Compound	Space group	Method	Remark	Magnetic moment [μB per formula unit]
hexagonal Ga3Ti2Hf3	P63/mcm, #193	r²SCAN	-	1.66
hexagonal cerium phosphate (CePO4)	P6222, #180	PBE0	-	1.00
cubic lithium fluoride (LiF)	Pm-3n, #223	HSE	-	0.00
1T-vanadium ditelluride	P-3m1, #164	PBE+D3(BJ)	other calculations of this phase find no net moment	0.74
cubic Re2TaTi	Fm-3m, #225	r2SCAN+rVV10	-	0.00
corundum-type cobalt(III) oxide	-	r2SCAN+rVV10	-	0.00
hexagonal Zn2Cr	P6/mmm, #191	GGA-PBE	-	0.00
orthorhombic TaNF2	Pnma, #62	r2SCAN+rVV10	-	0.00
Y11PdW12O48	Pm	r2SCAN+U	the magnetic order is undecided	9.00
monoclinic AlIn2TeI3	P21, #4	r2SCAN+rVV10	-	0.00
orthorhombic AlIrSr2	Amm2, #38	r²SCAN	-	0.00
hexagonal Ta3NiS6	P63/mcm, #193	r²SCAN	-	1.62